Calculated properties

rhombohedral In₂GaAlP₄ (R3m); AM05; volume of the unit cell (hexagonal axes): 548.2 Å³; number of formula units Z: 3
tetragonal Cd₂LaTaN₄ (I4̄m2); PBEsol; volume of the unit cell: 223.7 Å³; number of formula units Z: 2; volume per atom: 13.98 Å³